Calculated properties

formula  symmetry  case  method  result
WCr2  -  (001) film, about 13 Å thick, with Mo for the outermost Cr  PBEsol+DMFT  maximum long-time d-shell magnetic moment in the paramagnetic phase 0.167 μ_B; largest instantaneous d-shell magnetic moment 1.907 μ_B; quasiparticle mass enhancement 1/Z 1.165
2H-tungsten(IV) selenide  -  Ru$_{\mathrm{i}}$ defect  DD-RSH-CAM  emission FWHM at 300 K for hole capture in charge state 0 0.20 eV
ordered BeSiAs$_{1.5}$P$_{0.5}$  No. 5  Cr$_{\mathrm{Si}}$ defect  the study of a defect (r²SCAN, along one configuration coordinate)  full width at half height of the defect luminescence band at 300 K 0.23 eV; defect electron-phonon coupling strength (Huang-Rhys S) 5.4
C$_{17}$H$_{15}$BrOS  No. 4  -  r²SCAN+rVV10  modulus of the sulfur nuclear quadrupole coupling e²Qq/h 46.6 MHz; highest S NQR frequency 24.7 MHz; electric field gradient V$_{zz}$ at Br 72.7 ×10²¹ V/m²; Br quadrupolar asymmetry parameter η$_Q$ 0.09; modulus of the bromine nuclear quadrupole coupling e²Qq/h 542 MHz; highest Br NQR frequency 272 MHz